Nb₅NiRu₆ (Immm) was studied in r²SCAN, where its states at the Fermi level per eV per atom of its element (Nb 4d) equals 0.69, its states at the Fermi level per eV per atom of its element (Ni 3d) equals 0.60 and its states at the Fermi level per eV per atom of its element (Ru 4d) equals 0.55.
CoAs2O4 (P42/m) (at 600 K) was studied in r²SCAN+U, where its cubic forces at classical thermal displacements percent of harmonic equals 22, its four phonon percent of heat carrying phonons scattering equals 21 and its tunnelling percent of conductivity equals 20.
Within r²SCAN, Na₄SiO₄ (P-1) (calculated at 600 K) is found to have a cubic forces at classical thermal displacements percent of harmonic of 24, a four phonon percent of heat carrying phonons scattering of 22 and a tunnelling percent of conductivity of 43.
Within r²SCAN, La₆Ir₃Au₂ (C2/m) is found to have a states at Fermi level with spin-orbit coupling of 0.54 per eV per atom.
GaTaBr₆ (C2/m) was studied in r²SCAN+rVV10, where its layer thickness between outermost nuclei equals 3.56 Å, its layer spacing in the crystal equals 5.54 Å and its shortest contact between layers equals 3.78 Å.
HfTi2Si6 (C222) was studied in MS1, where its volume equals 14.8 Å³/atom.
YPS4 (I41/acd) was studied in r²SCAN, where its bulk over shear modulus equals 1.79, its longitudinal sound speed equals 5.10 km/s, its transverse sound speed equals 2.88 km/s, its mean sound speed equals 3.21 km/s, its Debye temperature equals 336 K and its minimum lattice thermal conductivity equals 0.75 W/(m K).
Within r²SCAN, Ca₂NiZn (P2₁/m) is found to have a mean Bader basin volume (Ca) of 16.4 Å³, a mean Bader basin volume (Ni) of 31.9 Å³ and a mean Bader basin volume (Zn) of 30.6 Å³.
Si₃Ge₂Sn (Imm2) was studied in revTPSS (remark: doubtful: it includes the strain energy of another functional's geometry), where its energy of formation equals 0.10 eV/atom.
BaCaSn (Pnma) was studied in r²SCAN, where its energy of formation equals -0.82 eV/atom.
Ba₃Rh₆ZnCd₂ (C2/m) was studied in PET-OMat-S (machine-learned potential), where its bulk modulus equals 59 GPa.
Within r²SCAN, the (001) surface plane of Ca₅Ag₃ (I4/mcm) (outermost layer Ag, subsurface 2 Ca) is found to have a work function of 3.27 eV.
BaSc₂Bi₂O (P4/mmm) was studied in r²SCAN+rVV10, where its reflectance (450 nm) equals 39 %, its reflectance (550 nm) equals 37 %, its reflectance (633 nm) equals 36 % and its reflectance (650 nm) equals 35 %.
The (10-14) surface plane of ZrTaC₂ (R-3m) was studied in r²SCAN, where its work function equals 3.44 eV.
Within WC, HfAuZn₂ (Fm-3m) is found to have a density of states within about 0.2 eV of the Fermi level of 0.542 states/eV per atom and a mean Fermi velocity of 4.429 10⁵ m/s.
Within r²SCAN, SrAuGa₃ (I4mm) is found to have a mean Bader basin volume (Sr) of 18.9 Å³, a mean Bader basin volume (Au) of 27.8 Å³ and a mean Bader basin volume (Ga) of 19.6 Å³.